Computed values

We ran r2SCAN on trigonal TaCu2O3 (space group P-31m) and found that its magnetic moment per atom is 0.00 μB/atom.

We ran r2SCAN with HSE06 band edges on a missing selenium atom in wurtzite-stannite CdCu2SiSe4 (site 4b, x/a = 0.23, y/b = 0.16, z/c = 0.64) and found that its emission FWHM at 300 K for electron capture in charge state +2 is 0.31 eV.